When positive charge carriers (holes) in NbOCl3 in P-42_1m is calculated with r2SCAN + spin-orbit coupling (remark: The holes are so heavy that they may hop rather than move in bands, which the calculation assumes), the Seebeck coefficient at 300 K (doping 1e+18 per cm³) is 796 μV/K, the Seebeck coefficient at 300 K (doping 1e+19 per cm³) is 598 μV/K, the Seebeck coefficient at 300 K (doping 1e+20 per cm³) is 399 μV/K and the Seebeck coefficient at 300 K (doping 1e+21 per cm³) is 198 μV/K.

We ran phonons at Γ and the response to a field (r2SCAN+D4) on tetradymite Bi2Te2S and found that its static permittivity, as AMSET was given it is 60.5 and its polar phonon's effective energy is 23 meV.

When SrYCuTe3 in P2_1/m is calculated with r2SCAN+rVV10, the shear modulus is 21.7 GPa, the Young's modulus is 55.5 GPa, the Poisson ratio is 0.28, the density is 5.65 g/cm³, the hydrostatic bulk modulus is 41.0 GPa and the universal anisotropy index is 0.85.

We ran MACE-MPA-0 (machine-learned potential) on YSc2Pd4In in R-3m and found that its energy of formation is -0.8 eV/atom.

When Y3Rh9Sn3Ge2 in P-62m is calculated with r2SCAN, the states at the Fermi level per eV per atom of its element (Y 4d) is 0.14, the states at the Fermi level per eV per atom of its element (Rh 4d) is 0.18, the states at the Fermi level per eV per atom of its element (Sn 5s) is 0.036, the states at the Fermi level per eV per atom of its element (Sn 5p) is 0.12, the states at the Fermi level per eV per atom of its element (Ge 4s) is 0.060 and the states at the Fermi level per eV per atom of its element (Ge 4p) is 0.11.

When ordered TaW0.5Mo0.5C2 in Amm2 is calculated with HSE06, the density of states within about 0.2 eV of the Fermi level is 0.518 states/eV per atom.

When La6Zn5Ga in Cmmm is calculated with r2SCAN, the energy of formation is -0.4 eV/atom.

When GaS2BrO8 in C2/m is calculated with r2SCAN + spin-orbit coupling, the r2SCAN gap with the coupling is 2.77 eV.

We ran r2SCAN+rVV10 on LiBr·H2O in Pmma and found that its mean electron mass is 0.40 m_e.

When In0.3125Al0.3125Ga0.375N/Al0.3125Ga0.6875N, strained to ZnO (10−10) is calculated with HSE06 + spin-orbit coupling, the electron barrier from the first layer into the second is 0.680 eV, the theoretical first layer's gap is 2.76 eV and the theoretical second layer's gap is 3.51 eV.

When Ca3Pd20Ge6 in Fm-3m is calculated with r2SCAN, the bulk modulus is 135 GPa.

We ran PBEsol on C6H14N2Te10 in P-1 (remark: doubtful) and found that its hole mass (harmonic mean over directions) is 1.213 m_e.

We ran r2SCAN with HSE06 band edges on Li_Sr in Sr2MgWO6 in I4/m and found that its zero phonon line (electron capture at charge 0) is 3.58 eV, its relaxation energy (electron capture at charge 0) is 1.34 eV, its mean phonon energy (electron capture at charge 0) is 51 meV, its lower bound on the Huang Rhys factor (electron capture at charge 0) is 26.6, its classical barrier to nonradiative capture (electron capture at charge 0) is 0.93 eV and its emission peak if radiative (electron capture at charge 0) is 2.24 eV.

We ran PBE0 on TlBiTe2 in R-3m and found that its lattice constant a is 4.538 Å and its lattice constant c is 23.937 Å. As measured, it has a = 4.509, c = 23.13 Å (F5_1).

When PaIrSn in F-43m is calculated with r2SCAN, the mean Bader basin volume (Pa) is 21.9 Å³, the mean Bader basin volume (Ir) is 26.0 Å³ and the mean Bader basin volume (Sn) is 23.7 Å³.

We ran r2SCAN+rVV10 on Fm-3m Cu(100) on Fd-3m ZnAl2S4(100) and found that its shortest distance across is 2.24 Å and its interface dipole is -0.691 eV.

We ran r2SCAN on Ta6Mo5Au in Immm and found that its colour CIELAB (L*) is 82, its colour CIELAB (a*) is 0.00, its colour CIELAB (b*) is 4 and its colour CIELAB (C*) is 4.

When La2Ti3O9 in Pmmm is calculated with r2SCAN, the shear modulus is 95 GPa and the Young's modulus is 245 GPa.

We ran RPA+ on r2SCAN's orbitals on vacancy-mediated Sb diffusion on the Si sublattice in 3C-SiC (q=+1, unpaired electrons: 2) (remark: r2SCAN's gap at that k-point is only 0.49 eV in one structure, and the RPA is unsure at small gaps; The program warned of lost_moment; this method missed its lab check) and found that its migration barrier (in all three dimensions) is 6.36 eV.

We ran r2SCAN+U+rVV10 on Ni14O13F2 in Immm and found that its largest atomic moment is 1.67 μB, its magnetisation is 0.00 T and its lead of parallel spins over the best other order is -102 meV per magnetic atom.

When Na2PaPuS4 in P2/m is calculated with HSE06, the theoretical band gap is 0.0 eV.

When Ba5Ag2Ga in I4/mcm is calculated with r2SCAN, the hydrostatic bulk modulus is 17.2 GPa.

When TlAgMnBr6 in P312 is calculated with HSE06, the theoretical band gap is 0.2 eV.

When Sc3N2S in P-3m1 is calculated with r2SCAN, the reflectance (450 nm) is 19 %, the reflectance (550 nm) is 15 %, the reflectance (633 nm) is 22 % and the reflectance (650 nm) is 24 %.